{"formula": "Li2BaPt", "sg": "Pmmn, #59", "xc": "DFT-r2SCAN", "conventional cell volume (8 atoms) [Å³]": 186.5}
{"formula": "MgAl2Se4", "sg": "I-42m, #121", "xc": "DFT (LDA)", "cell volume [Å³]": 334.4, "number of formula units Z": 2, "volume per atom [Å³]": 23.88}
{"formula": "PdAuSn8", "sg": "C222, #21", "xc": "DFT-PBEsol", "unit cell volume [Å³]": 491.7, "number of formula units Z": 2, "volume per atom [Å³]": 24.58}
{"formula": "CuSbF6", "sg": "P3m1, #156", "xc": "rev-vdW-DF2", "unit cell volume [Å³]": 416.1, "number of formula units Z": 3}
{"formula": "Ti3Ni", "sg": "Cmcm, #63", "xc": "DFT-r2SCAN", "unit cell volume [Å³]": 244.0, "number of formula units Z": 4, "volume per atom [Å³]": 15.25}
{"formula": "YScAl2N4", "sg": "P4/mmm, #123", "xc": "PET-OMat-S (machine-learned potential)", "unit-cell volume [Å³]": 89.97, "number of atoms in the cell": 8}
{"formula": "Zr2MgIn", "sg": "Pmmm, #47", "xc": "DFT-PBEsol", "unit cell volume (Z = 1) [Å³]": 84.97}
{"formula": "PrMgSn", "sg": "Pnma, #62", "xc": "DFT-r2SCAN", "unit cell volume (Z = 4) [Å³]": 329.5, "volume per atom [Å³]": 27.46}
{"formula": "MgZnO2", "sg": "R-3m, #166", "xc": "DFT-r2SCAN", "cell volume (hexagonal axes) [Å³]": 144.6, "number of atoms in the cell": 12}
{"formula": "CdZn2S3", "sg": "I-4m2", "xc": "PET-MAD-S 1.6 (machine-learned potential)", "volume of the conventional unit cell [Å³]": 256.4, "number of atoms in the cell": 12}
{"formula": "orthorhombic perovskite CsPbCl3", "xc": "DFT-r2SCAN", "unit-cell volume (Z = 4) [Å³]": 711.4, "volume per atom [Å³]": 35.57}
{"formula": "HfZrCN", "sg": "P4/mmm, #123", "xc": "DFT-PBEsol", "unit cell volume (Z = 1) [Å³]": 48.18}
{"formula": "LuAgV2Te4", "sg": "P21/m, #11", "xc": "DFT-r2SCAN", "unit cell volume (16 atoms) [Å³]": 419.2, "volume per atom [Å³]": 26.20}
{"formula": "KAuS", "sg": "Cmcm, #63", "xc": "DFT-HSE06", "remark": "doubtful: it relaxed to a cell whose proportions differ from the given one's by over 8%", "volume of the unit cell [Å³]": 348.1, "number of formula units Z": 4}
{"formula": "BaAlSiH", "sg": "P3m1, #156", "xc": "DFT-PBEsol", "volume of the conventional unit cell [Å³]": 81.40, "number of formula units Z": 1, "volume per atom [Å³]": 20.35}
{"formula": "Mo5S2Se6Te2", "sg": "P3m1, #156", "xc": "r²SCAN+rVV10", "cell volume [Å³]": 315.3, "number of formula units Z": 1}